First-principles data

CuKRbF$_4$ (Cmcm, No. 63) by DFT (r2SCAN) -> heat of formation -2.53 eV per atom
Al$_2$TiLa$_5$C$_2$ (I4/mmm, No. 139) by DFT (r2SCAN) -> heat of formation -0.28 eV per atom
Ta5Ga2Sn (Fmmm) by DFT (r2SCAN) -> heat of formation -0.24 eV per atom
La2Co14B (P42/mnm) by DFT (r2SCAN) -> heat of formation -0.05 eV per atom